Calculated properties

r2SCAN predicts that Hf<sub>3</sub>O<sub>5</sub> [P-1] has a formation energy of -3.50 eV/atom. r2SCAN gives Ag<sub>2</sub>CuSbS<sub>4</sub> [I-42m] a formation energy of -0.20 eV/atom. r2SCAN+rVV10 gives a random alloy of NbS<sub>1.5</sub>Se<sub>1.5</sub> [P2<sub>1</sub>/m] a formation energy of -0.88 eV/atom. LAK predicts that CsIn<sub>4</sub>I<sub>5</sub> [I4/m] (remark: doubtful: it includes the strain energy of another functional's geometry) has a formation energy of -1.01 eV/atom. PET-OMAD-S (machine-learned potential) gives KNaCu<sub>2</sub>Te<sub>2</sub> [P-3m1] a formation energy of -0.49 eV/atom. r2SCAN predicts that Na2Ta2SeS3 [P3m1] has a formation energy of -1.30 eV/atom. PET-OMat-S (machine-learned potential) predicts that GeSe (germanium selenide) [I4/m] (remark: doubtful: it includes the strain energy of another functional's geometry) has a formation energy of -0.16 eV/atom. When GeSe (Pnma) is measured, the formation enthalpy is -50.3 kJ/mol (298.15 K). HSE06 predicts that Pd2AgAl [P4/mmm] has a formation energy of -0.75 eV/atom. HSE06+D3 predicts that TlGa<sub>15</sub>S<sub>16</sub> [P3m1] has a formation energy of -0.72 eV/atom. r2SCAN gives Ti2MoP2 [P4/mbm] a formation energy of -1.02 eV/atom. SevenNet-l3i5+D3(BJ) (machine-learned potential) predicts that Mg2CdHgTe4 [P3m1] has a formation energy of -0.51 eV/atom. PBEsol predicts that Pr<sub>3</sub>Sn [Pm-3m] has a formation energy of -0.51 eV/atom.